Computed values

HSE06 predicts that Fe2WP12 (space group Pbcn) has a theoretical energy gap of 0.38 eV.